DFT results

r2SCAN+U+rVV10 run on MoS2Br3 in P-1 finished: magnetic moment = 0.00 μB/formula unit
r2SCAN meta-GGA run on Cu2Mn4Te5 in C2 finished: magnetic moment = 0.00 μB/formula unit
PBEsol+U run on copper(II) hexafluorozirconate in C2/m (remark: other calculations of this phase find no net moment) finished: magnetic moment = 1.00 μB/formula unit
r2SCAN meta-GGA run on Cu2MgSiSeS3 in Pmn2_1 finished: magnetic moment = 0.00 μB/formula unit
r2SCAN meta-GGA run on NaBaGeTaO6 in F-43m finished: magnetic moment = 0.00 μB/formula unit
DFT-LDA run on MgAu2CoC in P4/mmm finished: magnetic moment = 0.00 μB/formula unit
HSE03 run on ZnFeCr4S8 in F-43m (remark: not the ground state) finished: magnetic moment = 16.00 μB/formula unit
DFT (PBEsol) run on CoNi2Li in P4/mmm (remark: another spin order may be lower) finished: magnetic moment = 2.51 μB/formula unit